Simulation summary

tetragonal niobium arsenide (001) on a cubic boron arsenide (110) substrate | r2SCAN+rVV10 | shortest distance across the interface 2.16 Å
trigonal silicon ditelluride (0001) on a rhombohedral RbYS2(10-14) substrate | r2SCAN+rVV10 | shortest distance across the interface 3.54 Å | interfacial dipole 0.418 eV
I4/mmm MoSi2(001) on P63/mmc InGaO3(10-12) | r2SCAN+rVV10 | shortest distance across the interface 1.63 Å | interfacial dipole -1.18 eV
AlB2-type yttrium disilicide (10-10) on a cubic strontium titanate (100) substrate | r2SCAN+rVV10 | shortest distance across the interface 1.83 Å | interfacial dipole 0.277 eV
bcc chromium(100) on a trigonal barium antimonate (11-20) substrate | r2SCAN+rVV10 | shortest distance across the interface 1.93 Å | interfacial dipole -0.78 eV
fcc platinum(111) on a monoclinic AsS2(100) substrate | r2SCAN+rVV10 | shortest distance across the interface 2.25 Å | interfacial dipole 0.857 eV
trigonal germanium dioxide (10-10) on a rhombohedral Al6Ge5(10-11) substrate | r2SCAN+rVV10 | shortest distance across the interface 1.78 Å
bcc niobium(110) on a trirutile magnesium bismuthate (100) substrate | r2SCAN+rVV10 | shortest distance across the interface 2.05 Å | interfacial dipole -2.17 eV
MAX-phase Ti2GaN(0001) on a monoclinic lanthanum niobate (010) substrate | r2SCAN+rVV10 | shortest distance across the interface 2.05 Å | interfacial dipole 1.39 eV
sulvanite-type copper tantalum telluride (100) on a rock-salt potassium hydride (100) substrate | r2SCAN+rVV10 | shortest distance across the interface 1.56 Å
cubic iridium(100) on a rhombohedral magnesium cyanamide (01-12) substrate | r2SCAN+rVV10 | shortest distance across the interface 2.17 Å | interfacial dipole 1.98 eV
orthorhombic Cu3Sn(001) on a trigonal CaZn2As2(10-11) substrate | r2SCAN+rVV10 | shortest distance across the interface 2.43 Å | interfacial dipole 0.68 eV
bcc niobium(110) on an orthorhombic silicon diselenide (010) substrate | r2SCAN+rVV10 | shortest distance across the interface 2.45 Å | interfacial dipole -0.21 eV
tetragonal pentamolybdenum trisilicide (100) on a rhombohedral iridium trifluoride (10-11) substrate | r2SCAN+rVV10 | shortest distance across the interface 1.98 Å
P-43m Cu3NbSe4(100) on I-4 Cu2ZnSnSe4(001) | r2SCAN+rVV10 | shortest distance across the interface 2.36 Å
cubic tantalum nitride (100) on a rhombohedral calcium cyanamide (11-20) substrate | r2SCAN+rVV10 | shortest distance across the interface 2.34 Å | interfacial dipole 1.40 eV